Simulation summary

| Formula | Space group | Case | Method | Calculated E_g [eV] |
|---|---|---|---|---|
| trigonal InGa5P2As4 | P3m1 | - | N12 | 0.28 |
| AlB2N2P | P3m1 | - | ωB97X | 5.69 |
| triclinic C16H8Cl2Cu2N4O2 | P-1 | - | DFT-HSE06 | 0.81 |
| trigonal W2MoS2Se2Te2 | P3m1 | biaxially strained by -1.5% in the (0001) plane | HSE06+D3(BJ) | 0.21 |